Simulation summary

[PET-MAD-S 1.6 (machine-learned potential)] MgAg2SiS4 (I-4): cell volume = 347.1 Å³, number of formula units Z = 2
[DFT-r2SCAN] RhPt3Al2 (Pmc2_1): cell volume (12 atoms) = 171.7 Å³